Simulation summary

Task: estimate the r2SCAN result for PdCuH (P213, cubic).
Answer: magnetic moment per formula unit 0.00 μB

Q: What does r2SCAN give for LaCo2Zn5 (Immm)?
A: The total magnetic moment is 0.00 μB per formula unit.

Q: What does r2SCAN give for Chevrel-phase SrMo6S8?
A: The magnetic moment per formula unit is 1.77 μB.

Q: What does r²SCAN+rVV10 give for MnSe (P4/nmm)?
A: The total magnetic moment is 0.00 μB/formula unit.

Task: estimate the r²SCAN+D4 result for AgTe5 (P-1, triclinic).
Answer: magnetic moment per formula unit 0.00 μB

Q: What does r²SCAN+rVV10 give for Cs3RbPb2Ge2 (I-42d, tetragonal)?
A: The net moment is 0.00 μB/formula unit.

Q: What does PBE give for MgNi2Sb (Fm-3m)?
A: The magnetic moment per formula unit is 0.00 μB.

Task: estimate the r2SCAN result for KCu3Cd(CN)6 (C2, monoclinic).
Answer: total spin moment 0.00 μB/formula unit

Task: estimate the optB86b-vdW result for CsSr2As (R-3m, rhombohedral).
Answer: magnetic moment per formula unit 0.00 μB

Task: estimate the PBE result for Sc4Ti2GeSi3 (Amm2).
Answer: total magnetic moment 0.00 μB/formula unit

Q: What does r2SCAN give for FeN4 (P-1, triclinic)?
A: The net magnetisation per formula unit is 0.01 Bohr magnetons.

Q: What does r2SCAN give for SrTl2 (P63/mmc, hexagonal)?
A: The total spin moment per formula unit is 0.00 μB.

Q: What does PBE+U give for Eu3Pd8CuAs6 (C2/m, monoclinic) (remark: another spin order may be lower)?
A: The magnetic moment per formula unit is 6.98 μB.

Task: estimate the r2SCAN result for Tb4CS2 (Cmmm, orthorhombic) (remark: 4f moments left out).
Answer: net moment per formula unit 0.00 μB

Q: What does PBE give for Ba2TiRuO6 (Amm2) (remark: doubtful; another spin order may be lower)?
A: The net magnetic moment is 0.67 μB per formula unit.

Task: estimate the r2SCAN result for Cs2HgTe (Fm-3m).
Answer: net magnetic moment 0.00 μB per formula unit

Task: estimate the r2SCAN result for Hf4NbC4N (Cm).
Answer: magnetic moment 0.00 μB per formula unit

Q: What does r2SCAN give for CdNi2O4 (I41/amd, tetragonal)?
A: The total spin moment per formula unit is 2.00 μB.

Q: What does r²SCAN+rVV10 give for OsPt2Sb2As2Te2 (P21, monoclinic)?
A: The net magnetic moment is 0.00 μB per formula unit.

Task: estimate the r2SCAN result for Rb3InBi2 (Ibam, orthorhombic).
Answer: total spin moment 0.00 μB per formula unit

Q: What does r2SCAN give for Ca4AsCl5 (C2/m, monoclinic)?
A: The net magnetic moment is 0.00 μB per formula unit.

Task: estimate the HSE06 result for BaSnSi5N8 (Cm, monoclinic).
Answer: net magnetic moment 0.00 μB per formula unit

Task: estimate the optB86b-vdW result for Y8C3O (R-3m, rhombohedral).
Answer: total magnetic moment 0.00 μB/formula unit

Task: estimate the PBE result for Rh4NiGa2Sb (Pbam, orthorhombic).
Answer: magnetic moment 0.00 μB per formula unit

Task: estimate the r²SCAN+rVV10 result for C8H10MnN4O6 (P21/c, monoclinic).
Answer: total magnetic moment per formula unit 0.00 μB

Q: What does r2SCAN give for CaMn2Se3 (P-3m1, trigonal) (remark: not the ground state)?
A: The magnetic moment is 10.00 μB/formula unit.

Q: What does r2SCAN give for BiPt2ScO8 (C2/m, monoclinic)?
A: The magnetic moment is 0.00 μB/formula unit.

Q: What does r²SCANh give for Mg15PtS16 (Im-3m)?
A: The net magnetic moment is 0.00 μB/formula unit.

Task: estimate the r²SCAN+rVV10 result for EuGa2Se4 (Fddd, orthorhombic).
Answer: total spin moment per formula unit 0.00 μB

Q: What does r²SCAN+rVV10 give for BaS2 (I4/mcm)?
A: The net magnetisation per formula unit is 0.00 Bohr magnetons.

Q: What does r²SCAN+U give for MnCr(PO4)2 (P21/m, monoclinic)?
A: The total spin moment per formula unit is 0.00 μB.

Task: estimate the r2SCAN result for Ba4Bi2O (I4mm).
Answer: total spin moment per formula unit 0.00 μB